Calculated properties

r²SCAN+rVV10 run on C2/m NbSb2(001) on P63/mmc MnBi(10-10) finished: work of separation = 1.49 J/m², shortest distance across = 2.74 Å, contact potential = -0.650 eV
HSE06 run on Na2Cu2MnTe4 in C2/m finished: computed band gap = 0.00 eV
r²SCAN+rVV10 run on Ba2SnTe3 in P-3m1 finished: nearest neighbours (Sn–Te) = 3.27 Å, nearest neighbours (Ba–Te) = 3.47 Å
r²SCAN+U run on CaTi3(BO3)4 in C2 finished: density = 3.39 g/cm³
r2SCAN run on Ti2Zn3In3 in Pmmm (remark: metallic, and in good metals electrons carry most of the heat) finished: bulk over shear modulus = 1.65, longitudinal sound speed = 4.87 km/s, transverse sound speed = 2.82 km/s, mean sound speed = 3.13 km/s, Debye temperature = 359 K, minimum lattice thermal conductivity = 0.87 W/(m K)
r2SCAN run on KRh2As2 in I4/mmm finished: highest phonon frequency = 278 cm-1, mean phonon frequency = 164 cm-1, Debye temperature of the mean phonon frequency = 315 K, widest phonon gap = 35 cm-1, zero point energy = 30.5 meV/atom, isochoric specific heat at 298 K = 0.297 J/(g K)
r2SCAN run on Ca2Ni3Zn in P6_3/mmc finished: colour CIELAB (L*) = 79, colour CIELAB (a*) = 6, colour CIELAB (b*) = 2, colour CIELAB (C*) = 6
r²SCAN+rVV10 with HSE06 band edges run on cubic Rh2P(111) on top of hexagonal CaIn2P2(0001) (remark: this method failed a lab check: a barrier's change between two metals on one substrate) finished: electron barrier = 0.79 eV, hole barrier = 0.35 eV
r2SCAN run on Gd5Ir2 (110) surface in C2/c, top layer Gd, then Ir finished: tensile surface stress averaged over directions = 0.8 N/m
HSE06 run on Cs4PbO4 in P21/c finished: computed band gap = 3.38 eV
HSE06 run on KAlAs2O7 in P-1 finished: electronic permittivity = 2.69, refractive index = 1.64, birefringence = 0.047, reflectance below the gap = 0.059, electronic polarisability = 12.7 Å³ per formula unit
r²SCAN with HSE06 band edges run on rhombohedral BaTiO3, Cu dopant on a Ba site finished: emission width at 300 K (electron capture at charge +1) = 0.65 eV
r²SCAN+rVV10 run on ScPuCl6 in C2/m finished: hole mass (at 12° from [101]) = 35 m_e
r2SCAN run on Li8USe6 in R-3 finished: energy above hull = 9 meV/atom, cohesive energy = 3.68 eV/atom, density = 4.24 g/cm³, formation energy with spin-orbit coupling = -1.460 eV/atom
r2SCAN run on BaBi2O6 in Fddd finished: rms displacement at 298 K (Ba, a) = 0.098 Å, rms displacement at 298 K (Ba, b) = 0.098 Å, rms displacement at 298 K (Ba, c) = 0.140 Å, rms displacement at 298 K (Bi, a) = 0.095 Å, rms displacement at 298 K (Bi, b) = 0.089 Å, rms displacement at 298 K (Bi, c) = 0.085 Å
r²SCAN+rVV10 run on BaAuScSe3 in Cmcm finished: nearest neighbours (Au–Se) = 2.54 Å, nearest neighbours (Sc–Se) = 2.80 Å, nearest neighbours (Ba–Se) = 3.23 Å
r²SCAN with HSE06 band edges run on Rb2PbO3 in Pnma, interstitial H, in the growth that favours it most finished: formation energy with Fermi level at valence band top (charge +1) = -1.31 eV
r²SCAN+rVV10 run on non-crystalline Si0.871C0.054N0.075:H (7 at.% H, density 2.258 g/cm³) (remark: a learned potential made the glass) finished: pressure = -1.2 GPa
HSE06@PBE run on Sn2Pb2GeSTe4 in Imm2 finished: computed band gap = 0.83 eV
r²SCAN + SOC run on wakefieldite (YVO4), holes finished: Seebeck coefficient at 900 K (doping 1e+18 per cm³) = 872 μV/K, Seebeck coefficient at 900 K (doping 1e+19 per cm³) = 673 μV/K, Seebeck coefficient at 900 K (doping 1e+20 per cm³) = 475 μV/K, Seebeck coefficient at 900 K (doping 1e+21 per cm³) = 280 μV/K
r²SCAN+rVV10 run on Y2Bi in Pnma finished: states at Fermi level with spin-orbit coupling = 0.52 per eV per atom
r²SCAN, for the best-conducting or the mean polarisation run on YB6 in Pm-3m finished: energy of the lowest plasmon for the best-conducting or the mean polarisation = 1.90 eV
r2SCAN run on Ca4Zn3Al in R-3m finished: interband ε2 (3 eV) = 6.4, interband ε2 (5 eV) = 4.0
r²SCAN+rVV10 run on Cs5PdAs2 in P6_3/mmc finished: states at the Fermi level = 0.60 per eV per atom